Computed values

Sn<sub>2</sub>Ba<sub>3</sub>Ge<sub>4</sub> [C2/m, monoclinic]; r2SCAN meta-GGA; absorption of a small sphere in water (400 to 700 nm): 11 μm²/μm³; absorption of a small sphere in water (700 to 1350 nm): 3.1 μm²/μm³
BiHgAs [Cm, monoclinic]; r2SCAN, with independent particles; film's extinction coefficient k at 193 nm: 1.66; film's refractive index n at 193 nm: 0.73